Ba3CdPu2O9 in P-3m1, no. 164 by DFT-r2SCAN → crystal binding energy relative to isolated atoms 5.52 eV atom⁻¹, mass density 7.88 g/cm3, ΔHf (incl. SOC) -2.953 eV atom⁻¹
BaPbCl4 in P4/mmm, no. 123 by AFQMC → crystal binding energy relative to isolated atoms 3.931 eV atom⁻¹
Rb3Y3NpS8 in R-3m by r²SCAN+rVV10 → crystal binding energy relative to isolated atoms 5.10 eV atom⁻¹, mass density 3.92 g/cm3, ΔHf (incl. SOC) -2.113 eV atom⁻¹
BaO in P63/mmc, started as wurtzite by AFQMC → crystal binding energy relative to isolated atoms 5.026 eV atom⁻¹; vs experimental value: BaO (Fm-3m): cohesive energy 5.0837 eV per atom (0 K)
Na3Pa2NpN6 in C2/m by DFT-r2SCAN → crystal binding energy relative to isolated atoms 5.41 eV atom⁻¹, mass density 7.69 g/cm3
Ba2MgPd in R3m by r²SCAN+rVV10 → crystal binding energy relative to isolated atoms 2.99 eV atom⁻¹, mass density 4.19 g/cm3
LiHI3 in P-1, no. 2 by r²SCAN+rVV10 → crystal binding energy relative to isolated atoms 2.18 eV atom⁻¹, mass density 4.21 g/cm3, ΔHf (incl. SOC) -0.509 eV atom⁻¹
Ba8Rh2F in C2/m by r²SCAN+rVV10 → crystal binding energy relative to isolated atoms 3.41 eV atom⁻¹, mass density 4.44 g/cm3